[r2SCAN meta-GGA] Cu3RhLa2Sb4 (P-4m2): lanthanum electric field gradient (V_zz) = -2.14 ×10²¹ V/m², La-site field-gradient asymmetry parameter = 0.36, magnitude of e²qQ/h at the La site = 10.7 MHz, highest nuclear quadrupole resonance frequency of lanthanum = 2.26 MHz, rhodium electric field gradient (V_zz) = -0.31 ×10²¹ V/m², Rh-site field-gradient asymmetry parameter = 0.00